Simulation summary

r2SCAN run on La2GaGe (Amm2, No. 38) finished: energy above the ground-state hull = 25 meV/atom, cohesive energy = 4.51 eV/atom, DOS(EF) = 0.46 per eV per atom, unenhanced Sommerfeld coefficient γ = 4.28 mJ/(mol K²), density = 6.32 g/cm^3
r2SCAN run on ThNiSnH2 (P6_3/mmc, No. 194) finished: energy above the ground-state hull = 0.0 meV/atom, cohesive energy = 4.30 eV/atom, DOS(EF) = 0.09 per eV per atom, unenhanced Sommerfeld coefficient γ = 1.10 mJ/(mol K²), density = 9.74 g/cm^3, ΔHf (incl. SOC) = -0.589 eV/atom
r2SCAN run on Heusler Rh2MnAl finished: energy above the ground-state hull = 0.0 meV/atom, cohesive energy = 5.27 eV/atom, DOS(EF) = 0.47 per eV per atom, unenhanced Sommerfeld coefficient γ = 4.40 mJ/(mol K²), density = 8.79 g/cm^3
r2SCAN run on Li3MnCr2Se6 (C2/m, No. 12) finished: energy above the ground-state hull = 25 meV/atom, cohesive energy = 3.57 eV/atom, DOS(EF) = 0.34 per eV per atom, unenhanced Sommerfeld coefficient γ = 9.6 mJ/(mol K²), density = 4.84 g/cm^3
r2SCAN run on ScZn2Ge2 (Cmcm) finished: energy above the ground-state hull = 29 meV/atom, cohesive energy = 3.30 eV/atom, DOS(EF) = 0.24 per eV per atom, unenhanced Sommerfeld coefficient γ = 2.85 mJ/(mol K²), density = 6.45 g/cm^3
r2SCAN run on V4ZnAlC2 (P-6m2) finished: energy above the ground-state hull = 12 meV/atom, cohesive energy = 5.38 eV/atom, DOS(EF) = 0.63 per eV per atom, unenhanced Sommerfeld coefficient γ = 11.92 mJ/(mol K²), density = 5.61 g/cm^3
r2SCAN run on La6CuSn2 (P-62m, No. 189) finished: energy above the ground-state hull = 10 meV/atom, cohesive energy = 4.30 eV/atom, DOS(EF) = 0.75 per eV per atom, unenhanced Sommerfeld coefficient γ = 16.02 mJ/(mol K²), density = 6.60 g/cm^3, ΔHf (incl. SOC) = -0.523 eV/atom
r2SCAN run on SrRh3B2 (P6/mmm, No. 191) finished: energy above the ground-state hull = 0.0 meV/atom, cohesive energy = 5.69 eV/atom, DOS(EF) = 0.21 per eV per atom, unenhanced Sommerfeld coefficient γ = 2.88 mJ/(mol K²), density = 8.58 g/cm^3
r2SCAN run on Ti4ZnAl11 (P4mm, No. 99) finished: energy above the ground-state hull = 15 meV/atom, cohesive energy = 4.15 eV/atom, DOS(EF) = 0.30 per eV per atom, unenhanced Sommerfeld coefficient γ = 11.4 mJ/(mol K²), density = 3.71 g/cm^3
r2SCAN+rVV10 run on BaTiTe3 (P63/mmc) finished: energy above the ground-state hull = 66 meV/atom, cohesive energy = 4.21 eV/atom, DOS(EF) = 0.40 per eV per atom, unenhanced Sommerfeld coefficient γ = 4.75 mJ/(mol K²), density = 5.93 g/cm^3, ΔHf (incl. SOC) = -1.278 eV/atom
r2SCAN run on BaAg2In5 (Immm, No. 71) finished: energy above the ground-state hull = 30 meV/atom, cohesive energy = 2.78 eV/atom, DOS(EF) = 0.33 per eV per atom, unenhanced Sommerfeld coefficient γ = 6.16 mJ/(mol K²), density = 7.41 g/cm^3
r2SCAN run on Rb2AgHg (P2_1/m, No. 11) finished: energy above the ground-state hull = 22 meV/atom, cohesive energy = 1.31 eV/atom, DOS(EF) = 0.41 per eV per atom, unenhanced Sommerfeld coefficient γ = 3.92 mJ/(mol K²), density = 4.77 g/cm^3, ΔHf (incl. SOC) = -0.113 eV/atom
r2SCAN run on Gd5Ga3 (P4/ncc, No. 130) finished: energy above the ground-state hull = 1 meV/atom, cohesive energy = 4.13 eV/atom, DOS(EF) = 0.71 per eV per atom, unenhanced Sommerfeld coefficient γ = 13.44 mJ/(mol K²), density = 7.83 g/cm^3
r2SCAN run on Ca2Mg4Zn (R-3m, No. 166) finished: energy above the ground-state hull = 98 meV/atom, cohesive energy = 1.84 eV/atom, DOS(EF) = 0.47 per eV per atom, unenhanced Sommerfeld coefficient γ = 7.77 mJ/(mol K²), density = 2.27 g/cm^3
r2SCAN run on La4Ni3Ag (Pmm2, No. 25) finished: energy above the ground-state hull = 31 meV/atom, cohesive energy = 4.31 eV/atom, DOS(EF) = 0.82 per eV per atom, unenhanced Sommerfeld coefficient γ = 15.44 mJ/(mol K²), density = 7.19 g/cm^3
r2SCAN run on Fe4Rh4Ir5 (I4/m, No. 87) finished: energy above the ground-state hull = 55 meV/atom, cohesive energy = 5.95 eV/atom, DOS(EF) = 0.83 per eV per atom, unenhanced Sommerfeld coefficient γ = 25.5 mJ/(mol K²), density = 15.06 g/cm^3, ΔHf (incl. SOC) = -0.100 eV/atom
r2SCAN+rVV10 run on K3Ce2PaS6 (C2/m) finished: energy above the ground-state hull = 34 meV/atom, cohesive energy = 5.06 eV/atom, DOS(EF) = 0.54 per eV per atom, unenhanced Sommerfeld coefficient γ = 15.2 mJ/(mol K²), density = 4.15 g/cm^3, ΔHf (incl. SOC) = -1.979 eV/atom
r2SCAN run on Ti4V9 (R-3m, No. 166) finished: energy above the ground-state hull = 127 meV/atom, cohesive energy = 4.56 eV/atom, DOS(EF) = 1.01 per eV per atom, unenhanced Sommerfeld coefficient γ = 30.8 mJ/(mol K²), density = 5.68 g/cm^3
r2SCAN run on Zr2FeSi2 (C2/m) finished: energy above the ground-state hull = 12 meV/atom, cohesive energy = 5.88 eV/atom, DOS(EF) = 0.45 per eV per atom, unenhanced Sommerfeld coefficient γ = 5.30 mJ/(mol K²), density = 6.00 g/cm^3
r2SCAN run on BaLa4Au5 (P4/mmm, No. 123) finished: energy above the ground-state hull = 56 meV/atom, cohesive energy = 4.31 eV/atom, DOS(EF) = 0.75 per eV per atom, unenhanced Sommerfeld coefficient γ = 17.8 mJ/(mol K²), density = 10.02 g/cm^3, ΔHf (incl. SOC) = -0.837 eV/atom
r2SCAN run on La6Ir3Cu (P21/m) finished: energy above the ground-state hull = 28 meV/atom, cohesive energy = 5.49 eV/atom, DOS(EF) = 0.62 per eV per atom, unenhanced Sommerfeld coefficient γ = 14.5 mJ/(mol K²), density = 8.24 g/cm^3, ΔHf (incl. SOC) = -0.576 eV/atom
r2SCAN run on Ag2Au7In2 (Immm, No. 71) finished: energy above the ground-state hull = 14 meV/atom, cohesive energy = 3.26 eV/atom, DOS(EF) = 0.29 per eV per atom, unenhanced Sommerfeld coefficient γ = 7.6 mJ/(mol K²), density = 14.52 g/cm^3, ΔHf (incl. SOC) = -0.127 eV/atom
r2SCAN run on Lu2Co17 (P6_3/mmc, No. 194) finished: energy above the ground-state hull = 0.0 meV/atom, cohesive energy = 4.77 eV/atom, DOS(EF) = 0.86 per eV per atom, unenhanced Sommerfeld coefficient γ = 38.4 mJ/(mol K²), density = 9.61 g/cm^3 [lab value: density 9.41 g/cm³ (Th2Ni17 type)]
r2SCAN run on YHf2Ni9 (R-3m, No. 166) finished: energy above the ground-state hull = 40 meV/atom, cohesive energy = 5.30 eV/atom, DOS(EF) = 0.77 per eV per atom, unenhanced Sommerfeld coefficient γ = 21.7 mJ/(mol K²), density = 10.19 g/cm^3, ΔHf (incl. SOC) = -0.412 eV/atom
r2SCAN run on Ti6CTe (R-3m, No. 166) finished: energy above the ground-state hull = 90 meV/atom, cohesive energy = 5.16 eV/atom, DOS(EF) = 0.65 per eV per atom, unenhanced Sommerfeld coefficient γ = 12.32 mJ/(mol K²), density = 5.41 g/cm^3, ΔHf (incl. SOC) = -0.410 eV/atom
r2SCAN+rVV10 run on La4IrS3 (Cmmm, No. 65) finished: energy above the ground-state hull = 32 meV/atom, cohesive energy = 6.22 eV/atom, DOS(EF) = 0.66 per eV per atom, unenhanced Sommerfeld coefficient γ = 12.40 mJ/(mol K²), density = 6.75 g/cm^3, ΔHf (incl. SOC) = -1.996 eV/atom
r2SCAN run on Sc3Ag4Ga2 (C2/m, No. 12) finished: energy above the ground-state hull = 67 meV/atom, cohesive energy = 3.59 eV/atom, DOS(EF) = 0.59 per eV per atom, unenhanced Sommerfeld coefficient γ = 12.42 mJ/(mol K²), density = 6.98 g/cm^3
r2SCAN run on Y2Fe14Ga3C2 (C2/m, No. 12) finished: energy above the ground-state hull = 88 meV/atom, cohesive energy = 4.74 eV/atom, DOS(EF) = 0.51 per eV per atom, unenhanced Sommerfeld coefficient γ = 25.4 mJ/(mol K²), density = 7.17 g/cm^3
r2SCAN run on MnAlCr2Se6 (R3) finished: energy above the ground-state hull = 93 meV/atom, cohesive energy = 3.70 eV/atom, DOS(EF) = 0.33 per eV per atom, unenhanced Sommerfeld coefficient γ = 7.7 mJ/(mol K²), density = 5.35 g/cm^3
r2SCAN run on TiMnCoPt (Pmmm, No. 47) finished: energy above the ground-state hull = 52 meV/atom, cohesive energy = 5.16 eV/atom, DOS(EF) = 0.51 per eV per atom, unenhanced Sommerfeld coefficient γ = 4.76 mJ/(mol K²), density = 10.64 g/cm^3, ΔHf (incl. SOC) = -0.576 eV/atom
r2SCAN run on FeV2Te4 (C2/m) finished: energy above the ground-state hull = 68 meV/atom, cohesive energy = 3.69 eV/atom, DOS(EF) = 0.32 per eV per atom, unenhanced Sommerfeld coefficient γ = 5.32 mJ/(mol K²), density = 6.55 g/cm^3, ΔHf (incl. SOC) = -0.389 eV/atom
r2SCAN run on Ti4ZnAl3 (P4/mmm) finished: energy above the ground-state hull = 0.0 meV/atom, cohesive energy = 4.27 eV/atom, DOS(EF) = 0.58 per eV per atom, unenhanced Sommerfeld coefficient γ = 10.96 mJ/(mol K²), density = 4.40 g/cm^3